Simulation summary

We ran DFT (r2SCAN) on CoPt (space group #129) and found that its electrons per atom (filled shells, Co 3d) is 7.7, its band centre from the Fermi level (filled shells, Co 3d) is -3.05 eV, its electrons per atom (filled shells, Pt 5d) is 9.0 and its band centre from the Fermi level (filled shells, Pt 5d) is -3.58 eV.